First-principles data

## WTiS2Se2 (P-6m2, #187)
PBE+D3(BJ) results
volume of the conventional unit cell (Z = 1): 114.5 Å³

## BaSrRhO3 (C2/m, #12)
MACE-MPA-0 (machine-learned potential) results
volume of the conventional unit cell (Z = 4): 397.3 Å³
volume per atom: 16.55 Å³

## IrPb (P63/mmc)
r2SCAN results
volume of the conventional unit cell: 84.06 Å³
number of atoms in the cell: 4

## Be3CdZn3S7 (R3m, #160)
PBEsol results
volume of the conventional unit cell (hexagonal axes): 743.6 Å³
number of atoms in the cell: 42